Calculated properties

- kesterite CZGS (space group I-4, No. 82): DFT (r2SCAN) % change in a per 1% change in cell volume 0.34, percent expansion of the c axis for 1% volume expansion 0.31